crystal & symmetry & case & method & result \\
\hline
K$_{2}$Na$_{4}$Ge$_{2}$O$_{7}$ & P2$_{1}$ & - & r²SCAN+SOC & valence spin splitting 3 meV; conduction spin splitting 0.00 meV \\
AuCo$_{3}$N & Pm$\bar{3}$m & point defect V$_{Co}^{0}$, 35-atom cell & PBEsol+DMFT & largest lasting moment of a d shell in the paramagnet 1.040 μB; largest instantaneous moment of a d shell 1.671 μB \\